DFT results

| Crystal | Space group | System | Functional | Defect formation energy E^f for a mid-gap Fermi level [eV] |
|---|---|---|---|---|
| SrSb2F12 | P-1 | interstitial F, in the growth that favours it most | r2SCAN+rVV10 with HSE06 band edges | 1.59 |
| AlSiP | P3m1 | interstitial H, in the growth that favours it most | r2SCAN with HSE06 band edges | 1.28 |